Calculated properties

[CHGNet 0.3.0 (machine-learned potential)] orthorhombic VTi11O24 (space group Pmm2): cell volume V = 465.2 Å³, number of formula units Z = 1
[DFT-PBEsol] tetragonal W2B (ditungsten boride) (space group I4/mcm): unit-cell volume (12 atoms) = 145.6 Å³, volume per atom = 12.13 Å³
[DFT-r2SCAN] rhombohedral Ga3InSb3As7 (space group R3m) (remark: doubtful: it relaxed to a cell whose proportions differ from the given one's by over 8%): conventional cell volume (hexagonal axes, 42 atoms) = 1231 Å³, volume per atom = 29.31 Å³
[DFT-r2SCAN] rhombohedral Be2SrK2F8 (space group R-3m): volume of the conventional unit cell (hexagonal axes) = 509.4 Å³, number of atoms in the cell = 39
[DFT-PBE] Ru2Pd2Si3Ge (space group Pm): volume of the conventional unit cell = 116.4 Å³, number of atoms in the cell = 8
[DFT-r2SCAN] rhombohedral PbNb2O6 (lead metaniobate) (space group R3): cell volume V (hexagonal axes, Z = 9) = 1126 Å³, volume per atom = 13.91 Å³
[DFT-r2SCAN] Ag (elemental silver): unit cell volume (4 atoms) = 69.09 Å³, volume per atom = 17.27 Å³
[PET-OMat-S (machine-learned potential)] rhombohedral Sn2Ni3Co3 (space group R3m): unit cell volume (hexagonal axes, Z = 3) = 314.2 Å³
[DFT-r2SCAN] MnGe4 (space group Fmmm): cell volume = 356.1 Å³, number of formula units Z = 4
[r2SCAN+U] triclinic VNbF6 (space group P1): unit-cell volume = 115.8 Å³, number of atoms in the cell = 8
[mBEEF] monoclinic ZnMg2GeO4 (space group C2/m): conventional cell volume (Z = 2) = 166.8 Å³
[r2SCAN+rVV10] monoclinic CuLa2RbS6 (space group C2/c): conventional cell volume (Z = 4) = 1005 Å³, volume per atom = 25.12 Å³